Computed values

LDA+U gives GdGa₃O₆ (space group R3, #146) (uniaxially strained by -1.2% along [0001]) a maximum spin magnetic moment on a single atom of 6.861 μB. r2SCAN gives V₁₂Rh₃Pt (space group Pmmm, #47) an enthalpy of formation of -0.40 eV per atom. r2SCAN gives RaAgO₂ (space group P4/mmm, #123) an enthalpy of formation of -1.51 eV per atom. r2SCAN + spin-orbit coupling gives electrons in Lu2ZrO5 (space group Cmcm) a S at carrier concentration 1e+18 cm⁻³ and T = 300 K of -404 μV/K, a S at carrier concentration 1e+19 cm⁻³ and T = 300 K of -213 μV/K, a S at carrier concentration 1e+20 cm⁻³ and T = 300 K of -70 μV/K and a S at carrier concentration 1e+21 cm⁻³ and T = 300 K of -41 μV/K.